ceria (CeO2) [Fm-3m] (+1% uniaxial strain along [111]) was studied in GGA-PBEsol, where its energy relative to the unstrained cell equals 0.561 meV/atom and its uniaxial stress, positive in tension equals 1.589 GPa.
Within r²SCAN+rVV10, Na3Ni11Co3O28 [P1] is found to have a shear modulus of 36 GPa and a Young's modulus of 95 GPa.
As measured, NaBr (Fm-3m) has a density of 3.205 g/cm³ (cubic, 290.65 K) and a cohesive energy of 138.7 kcal/mol. B1 sodium bromide was studied in r²SCAN, where its density equals 3.25 g/cm³, its energy above competing phases equals -449 meV/atom and its cohesive energy equals 3.01 eV/atom.
Within DD-RSH-CAM with spin-orbit coupling, Li6GeBr8 [#225] is found to have a calculated excess of the least direct gap over the band gap by DD-RSH-CAM of 0.29 eV.
Within r²SCAN, CaNp2B6 [#191] is found to have a density of 8.92 g/cm³, an energy above competing phases of 166 meV/atom, a cohesive energy of 5.67 eV/atom and a states at Fermi level of 0.52 per eV per atom.
Within GGA-PBEsol, BeZnSeTe [#160] (-2% isotropic strain within the (0001) plane) is found to have a transverse speed of sound in a polycrystal of 2.551 km/s and an elastic Debye temperature of 304.6 K.
TaVO5 [P21/m] (+3% biaxial strain in the (010) plane, other dimensions held) was studied in r²SCAN (remark: doubtful), where its mean electron mass equals 4.05 m_e.
RbSbTeO6 [#74] was studied in HSE, where its calculated band gap equals 2.81 eV.
Within r²SCAN, zirconium(IV) carbide [#225] (with the lattice vectors of TaC) is found to have a density of states within about 0.2 eV of the Fermi level of 0.122 states/eV per atom, a Drude plasma energy (mean over directions) of 3.447 eV and a resistivity times mean free path, ρλ (mean over directions) of 29.41 10⁻¹⁶ Ω m².
SrPt2Al2 [#129] was studied in r²SCAN+rVV10, from the optical spectrum, where its plasma energy of the free electrons equals 4.95 eV.
Within r²SCAN, CaMgZr2N4 [P2/m] is found to have a density of 5.04 g/cm³, an energy above competing phases of 42 meV/atom and a cohesive energy of 5.94 eV/atom.
Pt3GeSi5 [Imm2] was studied in r²SCAN, where its density equals 9.01 g/cm³, its cohesive energy equals 5.30 eV/atom and its states at Fermi level equals 0.256 per eV per atom.
NiPdO2 [#166] was studied in r²SCAN, where its density equals 8.02 g/cm³, its energy above competing phases equals 261 meV/atom and its cohesive energy equals 4.24 eV/atom.
TaNb2N3 [P-6m2] was studied in LDA, where its calculated band gap equals 0.00 eV.
half-Heusler HfIrBi [F-43m] was studied in GGA-PBE, where its volume equals 22.5 Å³/atom.
Within r²SCAN, Ti5CuP2 [#63] is found to have a volume of 14.7 Å³/atom.